Q: What does r2SCAN+rVV10 with HSE06 band edges give for F on Te's site in BiSbTe3 (R3m) (site 3a at 0 0 0.39) (remark: further charges may be stable)?
A: The charge-state transition level (+/-) referenced to the VBM is 0.59 eV and the charge-state transition level (+/-) under the CBM is 0.05 eV.

Q: What does DD-RSH-CAM give for H in an interstitial position (H_{i}) in BaIn2O4 (barium indium oxide) (P2_1/c, #14)?
A: The charge-state transition level (+/0) referenced to the VBM is 3.90 eV and the donor ionization energy (+/0) is 0.00 eV.

Q: What does r2SCAN with HSE06 band edges give for a substitutional Co impurity at the Al site (Co_{Al}) in Al2Ge2O7 (C2/c, #15) (remark: further charges may be stable)?
A: The charge-state transition level (+/0) referenced to the VBM is 1.23 eV, the donor ionization energy (+/0) is 4.39 eV, the acceptor ionization energy (0/-) is 3.59 eV and the charge-state transition level (0/-) under the CBM is 2.03 eV.

Task: estimate the r2SCAN meta-GGA result for the Al-Mg pair (Al_{Si}–Mg_{Si}) in quartz (SiO2) (P3_221, #154) (remark: Al_Si–Mg_Si(-3) may not be converged).
Answer: charge-state transition level (2-/3-) referenced to the VBM 4.02 eV

Task: estimate the HSE06 hybrid DFT result for interstitial H in Sr2RhSbO6 (P21/c).
Answer: charge-state transition level (+/0) referenced to the VBM 1.93 eV and donor ionization energy (+/0) 0.10 eV

Q: What does DD-RSH-CAM give for H in an interstitial position (H_{i}) in La3AlO6 (lanthanum aluminum oxide) (Cmc2_1, #36)?
A: The charge-state transition level (+/-) referenced to the VBM is 4.79 eV and the charge-state transition level (+/-) under the CBM is 2.37 eV.

Task: estimate the r2SCAN with HSE06 band edges result for a native O interstitial (O_{i}) in rhombohedral TiBaO3 (remark: further charges may be stable).
Answer: charge-state transition level (+/0) referenced to the VBM 0.95 eV, donor ionization energy (+/0) 3.01 eV, charge-state transition level (0/2-) referenced to the VBM 2.77 eV and charge-state transition level (0/2-) under the CBM 1.20 eV

Task: estimate the DD-RSH-CAM result for a native Se interstitial (Se_{i}) in Li2SnSe3 (lithium tin selenide) (Cc, #9).
Answer: charge-state transition level (2+/+) referenced to the VBM 1.00 eV, charge-state transition level (2+/+) under the CBM 1.88 eV, charge-state transition level (+/0) referenced to the VBM 1.26 eV, donor ionization energy (+/0) 1.62 eV, charge-state transition level (0/2-) referenced to the VBM 2.69 eV and charge-state transition level (0/2-) under the CBM 0.19 eV

Q: What does r2SCAN with HSE06 band edges give for a native S interstitial (S_{i}) in MgCd2S3 (magnesium cadmium sulfide) (Imm2, #44)?
A: The charge-state transition level (+/0) referenced to the VBM is 0.66 eV and the donor ionization energy (+/0) is 2.12 eV.

Task: estimate the r2SCAN+rVV10 with HSE06 band edges result for a native O interstitial (O_{i}) in PdSeO3 (C2/m, #12) (remark: further charges may be stable).
Answer: charge-state transition level (+/0) referenced to the VBM 0.66 eV, donor ionization energy (+/0) 1.53 eV, acceptor ionization energy (0/-) 2.09 eV and charge-state transition level (0/-) under the CBM 0.10 eV

Q: What does DD-RSH-CAM give for interstitial H in Mg5CdS6 (C2/m)?
A: The charge-state transition level (+/-) referenced to the VBM is 2.91 eV and the charge-state transition level (+/-) under the CBM is 0.77 eV.

Q: What does r2SCAN with HSE06 band edges give for H in an interstitial position (H_{i}) in InCu2BSe4 (I-4, #82)?
A: The charge-state transition level (+/-) referenced to the VBM is 0.66 eV and the charge-state transition level (+/-) under the CBM is 1.06 eV.

Q: What does DD-RSH-CAM give for a native Ag interstitial (Ag_{i}) in AgInS2O8 (C2/m, #12)?
A: The charge-state transition level (+/-) referenced to the VBM is 5.27 eV and the charge-state transition level (+/-) under the CBM is 1.81 eV.

Q: What does r2SCAN with HSE06 band edges give for a Ga-site vacancy (V_{Ga}) in rhombohedral GaLaO3 (remark: further charges may be stable)?
A: The charge-state transition level (2+/+) referenced to the VBM is 0.69 eV, the charge-state transition level (2+/+) under the CBM is 4.78 eV, the charge-state transition level (+/2-) referenced to the VBM is 1.25 eV, the charge-state transition level (+/2-) under the CBM is 4.22 eV, the charge-state transition level (2-/3-) referenced to the VBM is 1.45 eV and the charge-state transition level (2-/3-) under the CBM is 4.03 eV.

Task: estimate the HSE06 hybrid DFT result for Y on Hf's site in HfSiO4 (I41/amd).
Answer: acceptor ionization energy (0/-) 0.31 eV and charge-state transition level (0/-) under the CBM 6.93 eV

Task: estimate the r2SCAN with HSE06 band edges result for a substitutional In impurity at the Ta site (In_{Ta}) in B-Ta2O5 (remark: further charges may be stable).
Answer: charge-state transition level (-/2-) referenced to the VBM 1.26 eV and charge-state transition level (-/2-) under the CBM 3.43 eV

Task: estimate the r2SCAN+rVV10 with HSE06 band edges result for a Zn-site vacancy (V_{Zn}) in ZnBeTe2 (zinc beryllium telluride) (Pmn2_1, #31) (remark: further charges may be stable).
Answer: charge-state transition level (-/2-) referenced to the VBM 0.59 eV and charge-state transition level (-/2-) under the CBM 2.03 eV

Task: estimate the DD-RSH-CAM result for an Al-on-Sc antisite (Al_{Sc}) in Ba6Sc2Al4O15 (barium scandium aluminum oxide) (P2/c, #13) (remark: further charges may be stable).
Answer: charge-state transition level (2+/+) referenced to the VBM 1.66 eV, charge-state transition level (2+/+) under the CBM 5.25 eV, charge-state transition level (+/0) referenced to the VBM 2.08 eV, donor ionization energy (+/0) 4.83 eV, charge-state transition level (0/2-) referenced to the VBM 6.17 eV and charge-state transition level (0/2-) under the CBM 0.74 eV

Task: estimate the HSE06 hybrid DFT result for a sulfur divacancy (V_{S}–V_{S}) in 2H-MoS2 (P6_3/mmc, #194).
Answer: acceptor ionization energy (0/-) 0.70 eV and charge-state transition level (0/-) under the CBM 0.74 eV

Task: estimate the r2SCAN+rVV10 with HSE06 band edges result for a substitutional Al impurity at the Zr site (Al_{Zr}) in ZrSnS3 (zirconium tin sulfide) (Pnma, #62).
Answer: acceptor ionization energy (0/-) 0.02 eV and charge-state transition level (0/-) under the CBM 1.51 eV

Q: What does r2SCAN+rVV10 with HSE06 band edges give for a Sb-site vacancy (V_{Sb}) in Al4SbAs3 (P-43m, #215) (remark: further charges may be stable)?
A: The charge-state transition level (+/-) referenced to the VBM is 0.94 eV and the charge-state transition level (+/-) under the CBM is 0.42 eV.

Task: estimate the DD-RSH-CAM result for Li on Sr's site in SrCa(CO3)2 (Pmc21) (remark: further charges may be stable).
Answer: acceptor ionization energy (0/-) 2.60 eV and charge-state transition level (0/-) under the CBM 6.84 eV

Task: estimate the HSE06 hybrid DFT result for a substitutional N impurity at the Te site (N_{Te}) in TiGeTe6 (C2/m, #12) (atomic position 4i: 0.37, 0, 0.54).
Answer: acceptor ionization energy (0/-) 0.00 eV and charge-state transition level (0/-) under the CBM 0.56 eV

Q: What does HSE06 hybrid DFT give for a substitutional Pb impurity at the Bi site (Pb_{Bi}) in Cu2BiLaO2S2 (P4mm, #99)?
A: The acceptor ionization energy (0/-) is 0.02 eV and the charge-state transition level (0/-) under the CBM is 1.40 eV.